compound  symmetry  case  functional  remark  result  lab value
AgAlSeS  Cc, no. 9  -  r²SCAN  -  F_vib including zero-point energy at 50 K 36 meV per atom; F_vib including zero-point energy at 100 K 31 meV per atom; F_vib including zero-point energy at 200 K 10 meV per atom; F_vib including zero-point energy at 298 K -21 meV per atom; F_vib including zero-point energy at 600 K -158 meV per atom; F_vib including zero-point energy at 1000 K -397 meV per atom  -
barium platinum tin germanide (Ba2Pt4Sn3Ge)  P-4m2, no. 115  -  r²SCAN  -  imaginary part of the interband dielectric function at 3 eV 6.0; imaginary part of the interband dielectric function at 5 eV 7.3  -
vanadium germanide (V5Ge3)  I4/mcm, no. 140  neutral vacancy on the Ge sublattice, under Ge-rich growth conditions, 4a site at x = 0, y = 0, z = 0.25  r²SCAN  -  formation energy 1.7 eV  -
Pr2Fe2O3S2  I4/mmm, no. 139  -  r2SCAN shifted to the HSE06 gap  4f levels left out  absorption threshold for vertical transitions at α = 1 μm⁻¹ 3.24 eV; calculated optical absorption onset relative to E_g 0.23 eV; absorption threshold for vertical transitions at α = 10 μm⁻¹ 3.29 eV; direct optical absorption coefficient α at λ = 589 nm 0.00 per μm; η_max of an ideal 0.5 μm thick solar cell (direct transitions only) 2.2 %  -
InGa3Ge4O14  R-3m, no. 166  -  r2SCAN+D3(BJ)  doubtful: the cell and its end members may not have kept one structure  ΔE_mix vs. Fd-3m In2Ge2O7 and Fd-3m Ga2Ge2O7 -2.727 meV per atom  -
Ge2TeS  P21/m  -  r²SCAN  -  shear modulus 17 GPa; E-modulus 40 GPa  -
Hf-V-Fe compound Hf2VFe3  R-3m, no. 166  -  r2SCAN+SOC  -  μ_orb of Hf (spins ∥ c) -0.012 Bohr magnetons; orbital moment of V for a-axis magnetisation -0.038 Bohr magnetons; orbital moment of Fe for a-axis magnetisation 0.046 Bohr magnetons  -
Mg-In-Al compound Mg5InAl2  I4/mcm, no. 140  -  r²SCAN  -  volume-normalized absorption cross section of a small nanosphere in water (400–700 nm) 7.5 μm²/μm³; volume-normalized absorption cross section of a small nanosphere in water (700–1350 nm) 1.8 μm²/μm³  -
rubidium cerium chromium sulfide (Rb3Ce2CrS6)  C2/m, no. 12  -  r2SCAN+rVV10  -  net magnetization 0.4 μB per atom  -
calcium magnesium bromide (Ca3MgBr8)  R-3m, no. 166  -  r2SCAN+rVV10 shifted to the HSE06 gap  -  refractive index extrapolated to infinite wavelength 1.79; clamped-ion dielectric permittivity ε(∞) 3.19; optical constant n at 589 nm 1.82; long-wavelength birefringence 0.029; Δn at 589 nm 0.031; reciprocal dispersive power 35  -
disilver sulfide  Cmcm, no. 63  p-type conduction  r2SCAN+SOC  -  highest power factor normalised by the relaxation time at 300 K 28 ×10¹⁰ W/(m K² s); highest power factor normalised by the relaxation time at 600 K 67 ×10¹⁰ W/(m K² s); highest power factor normalised by the relaxation time at 900 K 98 ×10¹⁰ W/(m K² s)  -
Sr-Ga compound Sr3Ga4  Immm, no. 71  -  r²SCAN  -  bulk modulus K 37 GPa  -
monoclinic lithium metatitanate  -  -  HSE06  -  ε(0) 31  static permittivity 24.01 (ceramic, microwave frequency, sintered with LiF aid)
CuHg2GaSe4  I-42m  -  r2SCAN+rVV10  -  theoretical density 7.05 g cm⁻³; energy above the lowest-energy combination of other phases 24 meV per atom; cohesion energy 2.81 eV/atom; Fermi-level density of states 0.00 per eV per atom  -
zirconium aluminum carbide (Zr2Al3C4)  P63/mmc, no. 194  -  r²SCAN  has imaginary modes  most negative phonon frequency -63 cm⁻¹; maximum phonon frequency 841 cm⁻¹  -
rubidium osmium oxide (Rb5OsO6)  C2/m, no. 12  -  r²SCAN  -  m_h* at 4° from [101] 6.6 m0; m_h* at 2° from [10−1] 12 m0; effective mass of holes in the b direction 17 m0  -